DFT results

| formula | space group | method | remark | result |
|---|---|---|---|---|
| scandium indium gold selenide Sc2InAuSe4 | P2/m | DFT (LDA) | - | unit cell volume (Z = 1) 174.2 Å³ |
| (NO2)H3F4 | P1 | rev-vdW-DF2 | - | unit-cell volume 112.8 Å³; number of formula units Z 1; volume per atom 11.28 Å³ |
| manganese iron hafnium germanide MnFeHfGe2 | I-4m2 | DFT (r2SCAN) | doubtful | volume of the conventional unit cell (10 atoms) 154.5 Å³; volume per atom 15.45 Å³ |
| Ga4PBiSb2 | Pmm2 | hybrid DFT (HSE06) | - | volume of the unit cell 217.7 Å³; number of formula units Z 1 |
| FeCu7 | I4/mmm | hybrid DFT (HSE06) | - | cell volume V (Z = 2) 196.1 Å³ |
| sulvanite Cu3VS4 | P-43m | LAK | - | cell volume 163.5 Å³; number of formula units Z 1 |
| Sc2SbS5 | P-1 | r²SCAN+rVV10 | - | cell volume (16 atoms) 368.2 Å³; volume per atom 23.01 Å³ |
| barium thorium zirconium oxide Ba2ThZrO6 | C2/m | DFT (r2SCAN) | - | unit cell volume 330.8 Å³; number of atoms in the cell 20 |